Calculated properties

Q: What does r²SCAN give for C8H4N2 [P21/c] (remark: doubtful)?
A: The hole mass (harmonic mean over directions) is 2.285 m_e.

Task: estimate the r²SCAN+U result for CrTi3V2(PO4)6 [R3].
Answer: electron density of states mass 16 m_e, effective density of conduction states at 300 K 1.5e+21 per cm³, distance to the next conduction band of its spin 0.12 eV, distance to the conduction bottom of the other spin 0.09 eV, hole density of states mass 14 m_e and effective density of valence states at 300 K 1.3e+21 per cm³

Q: What does r²SCAN give for Ni4Zn [I4/m]?
A: The nearest neighbours (Ni–Ni) is 2.45 Å and the nearest neighbours (Ni–Zn) is 2.48 Å.

Q: What does r²SCAN give for Y2PtGe3 [Fmmm]?
A: The unscreened plasma energy of free electrons is 3.36 eV, the least unscreened plasma energy over polarisations is 2.89 eV, the lowest plasmon is 14.47 eV, the sunlight absorbed by an opaque piece is 50 %, the daylight through a 10 nm film is 22 % and the width of hyperbolic range is 0.00 eV.

Q: What does r²SCAN+rVV10 give for Rb2KSbBr6 [P2_1/c]?
A: The electrons per atom (filled shells, Rb 4p) is 6.0, the band centre from the valence band top (filled shells, Rb 4p) is -9.64 eV, the electrons per atom (filled shells, K 3p) is 6.0, the band centre from the valence band top (filled shells, K 3p) is -12.46 eV, the electrons per atom (filled shells, Sb 5s) is 2.0 and the band centre from the valence band top (filled shells, Sb 5s) is -7.29 eV.

Task: estimate the r²SCAN result for MgPt5Zn4 [P4/mmm].
Answer: interband ε2 (0.5 eV) 56, interband ε2 (0.75 eV) 20, interband ε2 (1 eV) 15, interband ε2 (1.25 eV) 15, interband ε2 (1.5 eV) 17 and interband ε2 (2 eV) 14

Task: estimate the GGA-PBEsol result for Ni substituting for V in scheelite-type ScVO4 [I41/a] (1 in 4).
Answer: net spin moment of the cell 3 μB and largest spin moment on one atom 1.304 μB

Q: What does r²SCAN give for ZrMoAl [Imma]?
A: The permittivity at 633 nm (ε1) is -5.1 and the permittivity at 633 nm (ε2) is 23.

Task: estimate the r²SCAN result for MgPd5Au6 [Immm].
Answer: plasma frequency 5.39 eV, rms Fermi velocity 7.68 ×10⁵ m/s, resistivity times mean free path 13.9 ×10⁻¹⁶ Ω m², lowest plasma frequency 4.95 eV, highest plasma frequency 5.75 eV and resistivity times mean free path along best axis 12.6 ×10⁻¹⁶ Ω m²

Task: estimate the HSE result for a Nb-site vacancy in AgCu2NbSe4 [P-42m] (remark: further charges may be stable).
Answer: transition level above valence band (-2/-3) 1.96 eV and transition level below conduction band (-2/-3) 0.06 eV

Q: What does r²SCAN give for Pa2N3H [C2/m]?
A: The formation energy is -1.74 eV per atom.

Q: What does r²SCAN+rVV10 give for C15H13FN2O3 [P-1]?
A: The electrons per atom (filled shells, N 2p) is 3.6, the band centre from the valence band top (filled shells, N 2p) is -6.44 eV, the electrons per atom (filled shells, F 2p) is 5.3 and the band centre from the valence band top (filled shells, F 2p) is -6.22 eV.

Q: What does r²SCAN+rVV10 with HSE06 band edges give for N on Ge's site in Y4GeTe4 [C2/m] (in the growth that favours it most)?
A: The formation energy with Fermi level at valence band top (charge +1) is 1.48 eV and the formation energy with Fermi level at valence band top (charge 0) is 1.65 eV.

Task: estimate the r²SCAN result for SrMg2Cu2 [C2/m].
Answer: shear modulus 21.1 GPa, Young's modulus 54.0 GPa, Poisson ratio 0.28, density 3.80 g/cm³, hydrostatic bulk modulus 40.0 GPa and universal anisotropy index 0.30

Q: What does r²SCAN give for Nd2Mo4O15 [P-1]?
A: The shear modulus is 18.1 GPa, the Young's modulus is 48.4 GPa, the Poisson ratio is 0.34, the density is 4.67 g/cm³, the hydrostatic bulk modulus is 39.0 GPa and the universal anisotropy index is 4.6.

Task: estimate the DFT-LDA result for HfPt3S4Se4 [P3m1] (at 1 GPa) (remark: doubtful: the gap is so narrow that the bands may be crossed or inverted).
Answer: computed smallest direct gap 0.673 eV